Calculations on BiNiPd₆ [P4/mmm] ([001] axis strained uniaxially by +1%) with GGA-PBEsol (remark: doubtful) yield an E_MCA (positive: easy axis, negative: easy plane) of -0.057 meV atom⁻¹. With rVV10, we obtain for Fe₂Te [P3̄m1] (remark: doubtful) an E_MCA (positive: easy axis, negative: easy plane) of 0.169 meV atom⁻¹ and a MAE density (easy axis if positive) of 1.486 MJ/m³.